DFT-r2SCAN predicts that double perovskite Sr2AlTaO6 (Fm-3m) has a volume of the conventional unit cell (40 atoms) of 472.4 Å³.

r²SCAN+rVV10 gives K3MgCd2Cl9 (P-3m1) a unit cell volume (15 atoms) of 394.3 Å³.

rev-vdW-DF2 gives MgNH (P4/nmm) a unit-cell volume (Z = 2) of 67.50 Å³.

PET-OMat-S (machine-learned potential) predicts that Ga4N3As (P3m1) has a conventional cell volume of 113.6 Å³ and a number of atoms in the cell of 8.

DFT-r2SCAN gives Lu6TaO12 (R-3) a cell volume V (hexagonal axes, Z = 3) of 725.7 Å³ and a volume per atom of 12.73 Å³.

DFT-r2SCAN gives In4Al2As3Sb3 (Cm) a cell volume V (Z = 2) of 710.7 Å³.

r²SCAN+D3(BJ) predicts that InGaAlBP4 (I-4) has a cell volume (16 atoms) of 300.4 Å³ and a volume per atom of 18.77 Å³.

DFT (LDA) predicts that fluorite-type PtSn2 (Fm-3m) has a unit cell volume (12 atoms) of 262.1 Å³.

PBE0 gives β-Ga2O3 (C2/m) a cell volume V of 210.4 Å³, a number of atoms in the cell of 20 and a volume per atom of 10.52 Å³.

DFT-PBEsol predicts that NaBiTi2O6 (P4mm) (remark: doubtful: it relaxed to a cell whose proportions differ from the given one's by over 8%) has a volume of the unit cell of 122.8 Å³ and a number of atoms in the cell of 10.

DFT-HSE06 predicts that Li2In2GeSe6 (Cc) has a unit cell volume of 1172 Å³ and a number of formula units Z of 4.

DFT-r2SCAN gives Nb4C2SiSn (P-6m2) a unit cell volume of 119.2 Å³ and a number of atoms in the cell of 8.

DFT-r2SCAN gives Al3B3As4Sb2 (P3m1) a unit cell volume (Z = 1) of 239.8 Å³.

DFT (LDA) gives MgTi3N (Pm-3m) a unit cell volume of 69.52 Å³ and a number of formula units Z of 1.

r²SCAN+rVV10 predicts that BaLaMgRuO6 (R3) has a conventional cell volume (hexagonal axes) of 376.2 Å³ and a number of formula units Z of 3.

DFT-r2SCAN predicts that ScRu2P2 (I4/mmm) has a unit cell volume of 146.7 Å³ and a number of formula units Z of 2.

DFT-r2SCAN gives LiBO2 (P41212) a unit-cell volume of 115.8 Å³ and a number of formula units Z of 4.

DFT-PBEsol gives Fe2HfO4 (Fd-3m) a conventional cell volume (Z = 8) of 641.8 Å³.

r²SCAN+U predicts that Pb2VO(PO4)2 (P21/c) has a cell volume of 771.7 Å³ and a number of formula units Z of 4.

optB88-vdW predicts that Sr3YO (Pm-3m) has a volume of the unit cell of 155.4 Å³ and a number of formula units Z of 1.

DFT-r2SCAN predicts that Zr4NiP (P4/mcc) has a unit cell volume (12 atoms) of 222.6 Å³ and a volume per atom of 18.55 Å³.

PET-OMAD-S (machine-learned potential) predicts that Ti2CN (R-3m) has a cell volume V (hexagonal axes, Z = 3) of 114.7 Å³ and a volume per atom of 9.559 Å³.

DFT-r2SCAN predicts that RaPtSi (P21/c) has a unit-cell volume of 327.6 Å³, a number of atoms in the cell of 12 and a volume per atom of 27.30 Å³.

DFT-PBEsol gives Au3AgIn3Sn2 (C2221) a unit cell volume of 827.9 Å³ and a number of formula units Z of 4.

r²SCAN+rVV10 gives In3PTe2Se (Pmn21) a volume of the unit cell of 436.0 Å³ and a number of atoms in the cell of 14.

DFT-r2SCAN gives YMgCu4 (F-43m) a unit cell volume (Z = 4) of 368.4 Å³.

DFT-r2SCAN gives SrIr2Sn2 (P4/nmm) a unit-cell volume of 222.2 Å³, a number of atoms in the cell of 10 and a volume per atom of 22.22 Å³.

r²SCAN+rVV10 predicts that La2Au2Sb (P4/mbm) has a unit cell volume of 264.2 Å³, a number of formula units Z of 2 and a volume per atom of 26.42 Å³.

DFT-r2SCAN predicts that Mg3IrO6 (Ia-3) has a volume of the conventional unit cell of 852.8 Å³ and a number of formula units Z of 8.

DFT (LDA) predicts that Li2ZnGe (F-43m) has a unit cell volume (16 atoms) of 215.2 Å³ and a volume per atom of 13.45 Å³.

vdW-DF-cx gives TiNbN2 (Pmm2) a unit cell volume of 40.91 Å³, a number of atoms in the cell of 4 and a volume per atom of 10.23 Å³.

DFT-r2SCAN predicts that LiInS2 (R-3m) has a unit-cell volume (hexagonal axes) of 225.8 Å³, a number of atoms in the cell of 12 and a volume per atom of 18.82 Å³.